Task: estimate the DFT-r2SCAN result for Ti4ZnC2Bi (P-6m2, hexagonal).
Answer: formation energy -0.58 eV/atom

Task: estimate the r2SCAN+rVV10 result for Y(SeH)Se (Pmn21, orthorhombic).
Answer: formation energy -1.36 eV/atom

Task: estimate the DFT-r2SCAN result for La2NiAs2 (P63/mmc).
Answer: formation energy -1.42 eV/atom

Task: estimate the r2SCAN+rVV10 result for C9H13NO4 (P21, monoclinic).
Answer: formation energy -0.25 eV/atom

Task: estimate the DFT-HSE06 result for CaLaPdAu (F-43m) (remark: doubtful: it includes the strain energy of another functional's geometry).
Answer: formation energy -0.81 eV/atom

Task: estimate the r2SCAN+rVV10 result for CrAsS4 (C2/m, monoclinic).
Answer: formation energy -0.52 eV/atom

Q: What does r2SCAN+rVV10 give for Ce2Th2Te7 (Cm, monoclinic)?
A: The formation energy is -1.55 eV/atom.

Q: What does DFT-r2SCAN give for Ta3Zn2N (P4132)?
A: The formation energy is -0.62 eV/atom.

Q: What does DFT-r2SCAN give for TiIn2AlO6 (R3, rhombohedral)?
A: The formation energy is -2.48 eV/atom.

Q: What does PET-MAD-S 1.6 (machine-learned potential) give for RbLiAg2Te2 (P-3m1, trigonal)?
A: The formation energy is -0.71 eV/atom.

Q: What does optB88-vdW give for HfPt2S6 (C2/m, monoclinic) (remark: doubtful: it includes the strain energy of another functional's geometry)?
A: The formation energy is -0.88 eV/atom.

Q: What does DFT-r2SCAN give for a random alloy of Hf0.625Sn0.375O2 (Pbcn)?
A: The formation energy is -3.04 eV/atom.

Task: estimate the DFT-PBEsol result for LaFe3O4 (Pm-3n, cubic) (remark: doubtful).
Answer: formation energy -1.60 eV/atom

Q: What does r2SCAN+rVV10 give for Tl4SIF (P21/m, monoclinic)?
A: The formation energy is -0.89 eV/atom.

Q: What does r2SCAN+D4 give for K3GdF6 (P21/c, monoclinic)?
A: The formation energy is -3.54 eV/atom.

Task: estimate the DFT-r2SCAN result for RbCsCaH4 (I4mm, tetragonal).
Answer: formation energy -0.44 eV/atom

Task: estimate the HSEsol result for Pb3BiV3O12 (Cc, monoclinic).
Answer: formation energy -1.98 eV/atom

Q: What does r2SCANh give for HoCuO2 (P21/c, monoclinic)?
A: The formation energy is -2.61 eV/atom.

Task: estimate the DFT-HSE06 result for La4SnSbTe2 (P2/m, monoclinic).
Answer: formation energy -1.58 eV/atom

Task: estimate the DFT-r2SCAN result for Zr4TiNi (P4/mcc).
Answer: formation energy -0.04 eV/atom

Q: What does DFT-r2SCAN give for HfZrCuSi4 (Cmcm, orthorhombic)?
A: The formation energy is -0.56 eV/atom.

Q: What does DFT-r2SCAN give for CuInSn (P21/m, monoclinic)?
A: The formation energy is 0.03 eV/atom.

Task: estimate the SOGGA result for Cs2K3NaI6 (Cm, monoclinic) (remark: doubtful: it includes the strain energy of another functional's geometry).
Answer: formation energy -1.56 eV/atom

Task: estimate the r2SCAN+U result for AgCu2F6 (P21/c, monoclinic).
Answer: formation energy -1.68 eV/atom